First-principles data

Sc<sub>3</sub>Ru<sub>2</sub>Cu (Cmmm, no. 65) was studied in DFT (r2SCAN), where its electric field gradient (EFG) V<sub>zz</sub> at ruthenium nuclei equals -4.46 ×10²¹ V/m², its EFG asymmetry parameter η at the Ru site equals 0.52, its Ru quadrupolar coupling magnitude equals 49.7 MHz, its maximum ruthenium nuclear quadrupole resonance (NQR) frequency equals 14.2 MHz, its electric field gradient (EFG) V<sub>zz</sub> at copper nuclei equals 2.39 ×10²¹ V/m² and its EFG asymmetry parameter η at the Cu site equals 0.06.
Within DFT (r2SCAN), NiSc<sub>6</sub>S<sub>4</sub> (Cmcm, no. 63) is found to have an electric field gradient (EFG) V<sub>zz</sub> at nickel nuclei of -4.78 ×10²¹ V/m², an EFG asymmetry parameter η at the Ni site of 0.88, a Ni quadrupolar coupling magnitude of 18.7 MHz and a maximum nickel nuclear quadrupole resonance (NQR) frequency of 10.5 MHz.
Within DFT (r2SCAN), Co<sub>2</sub>RhGa<sub>4</sub> (I4/mmm, no. 139) is found to have an electric field gradient (EFG) V<sub>zz</sub> at gallium nuclei of 8.72 ×10²¹ V/m², an EFG asymmetry parameter η at the Ga site of 0.15, a Ga quadrupolar coupling magnitude of 36.0 MHz and a maximum gallium nuclear quadrupole resonance (NQR) frequency of 18.1 MHz.
Co<sub>8</sub>Rh<sub>2</sub>Pt (C2/m, no. 12) was studied in DFT (r2SCAN), where its electric field gradient (EFG) V<sub>zz</sub> at rhodium nuclei equals 1.76 ×10²¹ V/m² and its EFG asymmetry parameter η at the Rh site equals 0.83.
Within DFT (r2SCAN), SrLa<sub>5</sub>In<sub>6</sub> (Immm, no. 71) is found to have an electric field gradient (EFG) V<sub>zz</sub> at strontium nuclei of 1.17 ×10²¹ V/m², an EFG asymmetry parameter η at the Sr site of 0.71, a Sr quadrupolar coupling magnitude of 8.64 MHz and a maximum strontium nuclear quadrupole resonance (NQR) frequency of 1.38 MHz.
Nb<sub>2</sub>NiP (P2<sub>1</sub>/m, no. 11) was studied in DFT (r2SCAN), where its electric field gradient (EFG) V<sub>zz</sub> at nickel nuclei equals -1.40 ×10²¹ V/m², its EFG asymmetry parameter η at the Ni site equals 0.60, its Ni quadrupolar coupling magnitude equals 5.48 MHz, its maximum nickel nuclear quadrupole resonance (NQR) frequency equals 2.90 MHz, its electric field gradient (EFG) V<sub>zz</sub> at phosphorus nuclei equals 0.55 ×10²¹ V/m² and its EFG asymmetry parameter η at the P site equals 0.63.
Within r2SCAN+rVV10, In3ThI7 (Cm, no. 8) is found to have an electric field gradient (EFG) V<sub>zz</sub> at thorium nuclei of 7.38 ×10²¹ V/m², an EFG asymmetry parameter η at the Th site of 0.49, a Th quadrupolar coupling magnitude of 555 MHz and a maximum thorium nuclear quadrupole resonance (NQR) frequency of 160 MHz.
Within r2SCAN+rVV10, Tl<sub>3</sub>LaSc<sub>2</sub>Te<sub>6</sub> (C2/m, no. 12) is found to have an electric field gradient (EFG) V<sub>zz</sub> at lanthanum nuclei of 2.15 ×10²¹ V/m², an EFG asymmetry parameter η at the La site of 0.80, a La quadrupolar coupling magnitude of 10.7 MHz, a maximum lanthanum nuclear quadrupole resonance (NQR) frequency of 2.14 MHz, an electric field gradient (EFG) V<sub>zz</sub> at scandium nuclei of -0.41 ×10²¹ V/m² and an EFG asymmetry parameter η at the Sc site of 0.98.
Within DFT (r2SCAN), Mg<sub>4</sub>PtBi (C2/c, no. 15) is found to have an electric field gradient (EFG) V<sub>zz</sub> at bismuth nuclei of 22.3 ×10²¹ V/m², an EFG asymmetry parameter η at the Bi site of 0.97, a Bi quadrupolar coupling magnitude of 228 MHz and a maximum bismuth nuclear quadrupole resonance (NQR) frequency of 34.8 MHz.
Within r2SCAN+rVV10, Ra<sub>2</sub>TeSe<sub>2</sub> (I4/mmm, no. 139) is found to have an electric field gradient (EFG) V<sub>zz</sub> at radium nuclei of 18.3 ×10²¹ V/m², an EFG asymmetry parameter η at the Ra site of 0.00, an electric field gradient (EFG) V<sub>zz</sub> at tellurium nuclei of 97.7 ×10²¹ V/m², an EFG asymmetry parameter η at the Te site of 0.00, an electric field gradient (EFG) V<sub>zz</sub> at selenium nuclei of 24.4 ×10²¹ V/m² and an EFG asymmetry parameter η at the Se site of 0.00.
Within DFT (r2SCAN), CaAu<sub>4</sub>In<sub>5</sub> (C2/m, no. 12) is found to have an electric field gradient (EFG) V<sub>zz</sub> at calcium nuclei of 3.26 ×10²¹ V/m², an EFG asymmetry parameter η at the Ca site of 0.13, a Ca quadrupolar coupling magnitude of 3.22 MHz and a maximum calcium nuclear quadrupole resonance (NQR) frequency of 0.689 MHz.
FePd<sub>2</sub>Cu<sub>5</sub> (Pbam, no. 55) was studied in DFT (r2SCAN), where its electric field gradient (EFG) V<sub>zz</sub> at iron nuclei equals 3.52 ×10²¹ V/m², its EFG asymmetry parameter η at the Fe site equals 0.02, its electric field gradient (EFG) V<sub>zz</sub> at palladium nuclei equals -1.40 ×10²¹ V/m², its EFG asymmetry parameter η at the Pd site equals 0.54, its Pd quadrupolar coupling magnitude equals 22.3 MHz and its maximum palladium nuclear quadrupole resonance (NQR) frequency equals 6.36 MHz.
Within DFT (r2SCAN), IrAsTe (P2<sub>1</sub>/c, no. 14) is found to have an electric field gradient (EFG) V<sub>zz</sub> at arsenic nuclei of 21.4 ×10²¹ V/m², an EFG asymmetry parameter η at the As site of 0.11, an As quadrupolar coupling magnitude of 161 MHz, a maximum arsenic nuclear quadrupole resonance (NQR) frequency of 80.6 MHz, an electric field gradient (EFG) V<sub>zz</sub> at tellurium nuclei of 15.7 ×10²¹ V/m² and an EFG asymmetry parameter η at the Te site of 0.98.
Within r2SCAN+rVV10, La<sub>2</sub>SnBi<sub>4</sub> (I4/mmm, no. 139) is found to have an electric field gradient (EFG) V<sub>zz</sub> at lanthanum nuclei of 4.44 ×10²¹ V/m², an EFG asymmetry parameter η at the La site of 0.45, a La quadrupolar coupling magnitude of 22.1 MHz, a maximum lanthanum nuclear quadrupole resonance (NQR) frequency of 4.64 MHz, an electric field gradient (EFG) V<sub>zz</sub> at tin nuclei of 14.3 ×10²¹ V/m² and an EFG asymmetry parameter η at the Sn site of 0.00.
C<sub>8</sub>H<sub>18</sub>N<sub>3</sub>OP (P-1, no. 2) was studied in r2SCAN+rVV10, where its electric field gradient (EFG) V<sub>zz</sub> at phosphorus nuclei equals -2.30 ×10²¹ V/m², its EFG asymmetry parameter η at the P site equals 0.52, its electric field gradient (EFG) V<sub>zz</sub> at oxygen nuclei equals 7.93 ×10²¹ V/m², its EFG asymmetry parameter η at the O site equals 0.31, its O quadrupolar coupling magnitude equals 4.91 MHz and its maximum oxygen nuclear quadrupole resonance (NQR) frequency equals 1.45 MHz.
Within r2SCAN+rVV10, Ba<sub>2</sub>OSe (I-42d, no. 122) is found to have an electric field gradient (EFG) V<sub>zz</sub> at barium nuclei of 16.2 ×10²¹ V/m², an EFG asymmetry parameter η at the Ba site of 0.83, a Ba quadrupolar coupling magnitude of 92.4 MHz, a maximum barium nuclear quadrupole resonance (NQR) frequency of 51.3 MHz, an electric field gradient (EFG) V<sub>zz</sub> at oxygen nuclei of 0.71 ×10²¹ V/m² and an EFG asymmetry parameter η at the O site of 0.00.
Within DFT (r2SCAN), Zr<sub>2</sub>FeNiIr<sub>2</sub>Al<sub>2</sub> (P-4m2, no. 115) is found to have an electric field gradient (EFG) V<sub>zz</sub> at aluminum nuclei of 0.25 ×10²¹ V/m², an EFG asymmetry parameter η at the Al site of 0.87, an Al quadrupolar coupling magnitude of 0.886 MHz and a maximum aluminum nuclear quadrupole resonance (NQR) frequency of 0.239 MHz.
Pd9AuAl2 (P4/mmm) was studied in DFT (r2SCAN), where its electric field gradient (EFG) V<sub>zz</sub> at aluminum nuclei equals -0.23 ×10²¹ V/m², its EFG asymmetry parameter η at the Al site equals 0.00, its Al quadrupolar coupling magnitude equals 0.813 MHz and its maximum aluminum nuclear quadrupole resonance (NQR) frequency equals 0.244 MHz.
Ca2Ir3AuGe4 (P-4m2) was studied in DFT (r2SCAN), where its electric field gradient (EFG) V<sub>zz</sub> at calcium nuclei equals 1.44 ×10²¹ V/m², its EFG asymmetry parameter η at the Ca site equals 0.34, its Ca quadrupolar coupling magnitude equals 1.42 MHz and its maximum calcium nuclear quadrupole resonance (NQR) frequency equals 0.300 MHz.
Within r2SCAN+rVV10, Ba<sub>2</sub>AgZn<sub>3</sub>Sb<sub>4</sub> (P-4m2, no. 115) is found to have an electric field gradient (EFG) V<sub>zz</sub> at barium nuclei of 1.04 ×10²¹ V/m², an EFG asymmetry parameter η at the Ba site of 0.66, a Ba quadrupolar coupling magnitude of 5.95 MHz, a maximum barium nuclear quadrupole resonance (NQR) frequency of 3.18 MHz, an electric field gradient (EFG) V<sub>zz</sub> at silver nuclei of 0.90 ×10²¹ V/m² and an EFG asymmetry parameter η at the Ag site of 0.00.
Within r2SCAN+rVV10, Cs<sub>2</sub>BaPbSb<sub>2</sub> (Pmc2<sub>1</sub>, no. 26) is found to have an electric field gradient (EFG) V<sub>zz</sub> at barium nuclei of 11.3 ×10²¹ V/m², an EFG asymmetry parameter η at the Ba site of 0.15, a Ba quadrupolar coupling magnitude of 64.4 MHz, a maximum barium nuclear quadrupole resonance (NQR) frequency of 32.3 MHz, an electric field gradient (EFG) V<sub>zz</sub> at lead nuclei of -23.6 ×10²¹ V/m² and an EFG asymmetry parameter η at the Pb site of 0.00.
Within r2SCAN+rVV10, Sr<sub>2</sub>PdGa (R3m, no. 160) is found to have an electric field gradient (EFG) V<sub>zz</sub> at palladium nuclei of 7.68 ×10²¹ V/m², an EFG asymmetry parameter η at the Pd site of 0.00, a Pd quadrupolar coupling magnitude of 123 MHz, a maximum palladium nuclear quadrupole resonance (NQR) frequency of 36.8 MHz, an electric field gradient (EFG) V<sub>zz</sub> at gallium nuclei of 7.91 ×10²¹ V/m² and an EFG asymmetry parameter η at the Ga site of 0.00.
Within DFT (r2SCAN), ZrTi<sub>4</sub>Ru (C2/m, no. 12) is found to have an electric field gradient (EFG) V<sub>zz</sub> at zirconium nuclei of 5.75 ×10²¹ V/m², an EFG asymmetry parameter η at the Zr site of 0.40, a Zr quadrupolar coupling magnitude of 24.5 MHz, a maximum zirconium nuclear quadrupole resonance (NQR) frequency of 7.13 MHz, an electric field gradient (EFG) V<sub>zz</sub> at ruthenium nuclei of 4.89 ×10²¹ V/m² and an EFG asymmetry parameter η at the Ru site of 0.89.
Bi<sub>6</sub>TaO<sub>12</sub> (R-3, no. 148) was studied in DFT (r2SCAN), where its electric field gradient (EFG) V<sub>zz</sub> at bismuth nuclei equals -23.5 ×10²¹ V/m², its EFG asymmetry parameter η at the Bi site equals 0.58, its Bi quadrupolar coupling magnitude equals 240 MHz, its maximum bismuth nuclear quadrupole resonance (NQR) frequency equals 38.9 MHz, its electric field gradient (EFG) V<sub>zz</sub> at tantalum nuclei equals 1.15 ×10²¹ V/m² and its EFG asymmetry parameter η at the Ta site equals 0.00.
Within r2SCAN+rVV10, C<sub>19</sub>H<sub>17</sub>NS<sub>2</sub> (P-1, no. 2) is found to have an electric field gradient (EFG) V<sub>zz</sub> at nitrogen nuclei of -9.34 ×10²¹ V/m², an EFG asymmetry parameter η at the N site of 0.23, a N quadrupolar coupling magnitude of 4.61 MHz and a maximum nitrogen nuclear quadrupole resonance (NQR) frequency of 3.73 MHz.
Ba<sub>2</sub>AgSb (Amm2, no. 38) was studied in r2SCAN+rVV10, where its electric field gradient (EFG) V<sub>zz</sub> at silver nuclei equals 12.8 ×10²¹ V/m², its EFG asymmetry parameter η at the Ag site equals 0.18, its electric field gradient (EFG) V<sub>zz</sub> at antimony nuclei equals -12.5 ×10²¹ V/m², its Sb quadrupolar coupling magnitude equals 164 MHz and its maximum antimony nuclear quadrupole resonance (NQR) frequency equals 49.0 MHz.
Within DFT (r2SCAN), LaIrZnGe<sub>2</sub> (I-4m2, no. 119) is found to have an electric field gradient (EFG) V<sub>zz</sub> at lanthanum nuclei of -1.96 ×10²¹ V/m², an EFG asymmetry parameter η at the La site of 0.00, a La quadrupolar coupling magnitude of 9.74 MHz, a maximum lanthanum nuclear quadrupole resonance (NQR) frequency of 2.09 MHz, an electric field gradient (EFG) V<sub>zz</sub> at zinc nuclei of 0.28 ×10²¹ V/m² and an EFG asymmetry parameter η at the Zn site of 0.00.
SrRh<sub>6</sub>Sb<sub>3</sub>As (P-6m2, no. 187) was studied in DFT (r2SCAN), where its electric field gradient (EFG) V<sub>zz</sub> at strontium nuclei equals -1.73 ×10²¹ V/m², its EFG asymmetry parameter η at the Sr site equals 0.00, its Sr quadrupolar coupling magnitude equals 12.7 MHz, its maximum strontium nuclear quadrupole resonance (NQR) frequency equals 2.12 MHz, its electric field gradient (EFG) V<sub>zz</sub> at antimony nuclei equals 11.1 ×10²¹ V/m² and its EFG asymmetry parameter η at the Sb site equals 0.83.
Within DFT (r2SCAN), Co<sub>3</sub>RhSb<sub>4</sub> (P2/m, no. 10) is found to have an electric field gradient (EFG) V<sub>zz</sub> at rhodium nuclei of -6.07 ×10²¹ V/m² and an EFG asymmetry parameter η at the Rh site of 0.06.
Fe<sub>2</sub>PdO<sub>5</sub> (C2/c, no. 15) was studied in r2SCAN+U, where its electric field gradient (EFG) V<sub>zz</sub> at iron nuclei equals -2.36 ×10²¹ V/m² and its EFG asymmetry parameter η at the Fe site equals 0.36.
Within r2SCAN+rVV10, CsIClF (R3m, no. 160) is found to have an electric field gradient (EFG) V<sub>zz</sub> at fluorine nuclei of 16.8 ×10²¹ V/m² and an EFG asymmetry parameter η at the F site of 0.00.
AgTh<sub>2</sub>(PO<sub>4</sub>)<sub>3</sub> (Cc, no. 9) was studied in DFT (r2SCAN), where its electric field gradient (EFG) V<sub>zz</sub> at silver nuclei equals 6.55 ×10²¹ V/m² and its EFG asymmetry parameter η at the Ag site equals 0.83.